Calculated properties

Task: estimate the r2SCAN result for 1T-HfSe2.
Answer: average ion-clamped dielectric constant 9.50, mean static relative permittivity εs 29.2, average polar phonon energy 24 meV and average phonon energy 18 meV
In experiments on it, the electronic permittivity is 8.05 (CdI2 type, in the basal plane, 298 K, infrared reflectance) and the static permittivity is 38.2 (in the basal plane, infrared reflectivity).

Q: What does r2SCAN give for BaSr3Ca2Mo2O12 in #160?
A: The average ion-clamped dielectric constant is 4.32.

Q: What does r2SCAN give for CaIr2P2 in P3221?
A: The average ion-clamped dielectric constant is 29.02.

Task: estimate the r2SCAN result for La3AgSnSe7 in #173.
Answer: average ion-clamped dielectric constant 8.10, mean static relative permittivity εs 16.7, average polar phonon energy 22 meV and average phonon energy 15 meV

Task: estimate the r²SCAN+rVV10 and r²SCAN result for Ga3AsTeSe2 in Cm.
Answer: average ion-clamped dielectric constant 8.96